| Compound | Space group | System | Functional | Result |
|---|---|---|---|---|
| Mg3Ga2O6 | No. 160 | - | MACE-MPA-0 (machine-learned potential) | shear modulus (Hill average) 45.58 GPa; Young's modulus (Hill average) 123.6 GPa; elastic constant C11 205.8 GPa; elastic constant C12 137.8 GPa; elastic constant C13 89.69 GPa; elastic constant C33 242.9 GPa |
| YNiSb1−xBix (x = 0.743) | No. 216 | configurationally random alloy | HSE06 | computed band gap with spin-orbit coupling 0.27 eV; computed gap bowing 0.01 eV |
| Li3Ti4SbO12 | No. 146 | - | r2SCAN | energy of formation -2.81 eV per atom |
| C7H4N2O2Se | P21 | - | r²SCAN+rVV10 | energy of formation 0.08 eV per atom |
| Cs2CaHgSb2 | No. 72 | - | r²SCAN+rVV10 | mean Bader charge (Cs) 0.69 e; mean Bader charge (Ca) 1.36 e; mean Bader charge (Hg) -0.19 e; mean Bader charge (Sb) -1.27 e |
| TaPdTe2 | No. 14 | - | r²SCAN+rVV10 | states at the Fermi level 0.33 per eV per atom |
| Rh4AgGa5 | No. 123 | - | r2SCAN | unscreened plasma energy of free electrons 3.98 eV; least unscreened plasma energy over polarisations 3.88 eV; lowest plasmon 18.43 eV; plasmonic quality −ε1/ε2 at 633 nm 0.30; sunlight absorbed by an opaque piece 41 %; daylight through a 10 nm film 29 % |
| Sr2YCu2CrO8 | No. 123 | - | r2SCAN | Neel temperature 269 K; mean field temperature 425 K; Curie Weiss temperature -253 K; magnon bandwidth 479 meV; fastest magnon speed 86 km/s; slowest magnon speed 28 km/s |
| WO3 (tungsten trioxide) | No. 14 | for T = 300 K | r2SCAN | lattice thermal conductivity 8.5 W/(m K); isotopically pure lattice thermal conductivity 8.6 W/(m K); lattice thermal conductivity in 100 nm grains 7.0 W/(m K); lattice thermal diffusivity 3.8 mm²/s; isochoric heat capacity 2.27 MJ/(m³ K); heat capacity weighted anharmonic linewidth percent of frequency 1.7 |
| Rb2SrUSe4 | P2/m | - | r²SCAN+rVV10 | hole mass (along b) 0.80 m_e; hole mass (at 8° from a) 10 m_e; hole mass (at 8° from the normal to the ab plane) 47 m_e |
| Nb3Ag | No. 65 | - | r2SCAN | interband ε2 (0.5 eV) 85; interband ε2 (0.75 eV) 67; interband ε2 (1 eV) 54; interband ε2 (1.25 eV) 49; interband ε2 (1.5 eV) 38; interband ε2 (2 eV) 27 |
| Cd5ZnSe6 | No. 156 | same cell size and shape as Cd5ZnS6 | B3LYP+SOC | computed band gap 1.95 eV |